MnNi₃Se₄ (P-43m, No. 215)
functional: r2SCAN
d ln μ/d ln V of the magnetic moment μ: 0.89
bulk modulus (K): 40.3 GPa

Hf₃Pd₂Zn (P4mm, No. 99)
functional: r2SCAN
d ln μ/d ln V of the magnetic moment μ: 0.99
bulk modulus (K): 143 GPa

Fe2NiRuP2 (Pmc21)
functional: r2SCAN
d ln μ/d ln V of the magnetic moment μ: 1.16
bulk modulus (K): 217 GPa

MoMn2 (P63/mmc)
functional: r2SCAN
d ln μ/d ln V of the magnetic moment μ: 2.34
bulk modulus (K): 103 GPa

Au₃Ba₂MnSb₄ (P-4m2, No. 115)
functional: r2SCAN+rVV10
d ln μ/d ln V of the magnetic moment μ: 0.28
bulk modulus (K): 67.2 GPa

O₈SnTaV₂ (Cmmm, No. 65)
functional: r2SCAN+U
d ln μ/d ln V of the magnetic moment μ: 0.56
bulk modulus (K): 232 GPa

Y4ScMg5 (P4/mmm)
functional: r2SCAN
d ln μ/d ln V of the magnetic moment μ: 0.84
bulk modulus (K): 45.2 GPa

CoGaSc₄ (C2/c, No. 15)
functional: r2SCAN
d ln μ/d ln V of the magnetic moment μ: 1.37
bulk modulus (K): 61.6 GPa